Q: What does r2SCAN give for Hf3TiPt2N [Immm]?
A: The magnitude of CQ(N) is 1.46 MHz and the maximum nitrogen nuclear quadrupole resonance (NQR) frequency is 1.15 MHz.

Q: What does r²SCAN+rVV10 give for ZrTlCsCl6 [P-31c]?
A: The magnitude of CQ(Cl) is 10.5 MHz and the maximum chlorine nuclear quadrupole resonance (NQR) frequency is 5.36 MHz.

Task: estimate the r2SCAN result for GaCr2Mo [Ama2].
Answer: magnitude of CQ(Ga) 8.50 MHz and maximum gallium nuclear quadrupole resonance (NQR) frequency 4.26 MHz

Task: estimate the r2SCAN result for IrMgB [P-6m2].
Answer: magnitude of CQ(B) 1.98 MHz and maximum boron nuclear quadrupole resonance (NQR) frequency 0.992 MHz

Q: What does r2SCAN give for Ru2SrGeN [Cmcm]?
A: The magnitude of CQ(Ru) is 97.1 MHz, the maximum ruthenium nuclear quadrupole resonance (NQR) frequency is 26.2 MHz, the Vzz(Ge) is -2.93 ×10²¹ V/m², the Ge quadrupolar asymmetry parameter ηQ is 0.93, the magnitude of CQ(Ge) is 13.9 MHz and the maximum germanium nuclear quadrupole resonance (NQR) frequency is 2.15 MHz.

Q: What does r2SCAN give for Rb2CaSe2O6 [R-3m]?
A: The magnitude of CQ(O) is 8.35 MHz and the maximum oxygen nuclear quadrupole resonance (NQR) frequency is 2.50 MHz.

Task: estimate the r2SCAN result for ZnCuIr [P3m1].
Answer: magnitude of CQ(Zn) 18.7 MHz and maximum zinc nuclear quadrupole resonance (NQR) frequency 5.62 MHz

Q: What does r²SCAN+U give for Ac3Al2MoO9 [P-3m1]?
A: The magnitude of CQ(Mo) is 0.682 MHz and the maximum molybdenum nuclear quadrupole resonance (NQR) frequency is 0.205 MHz.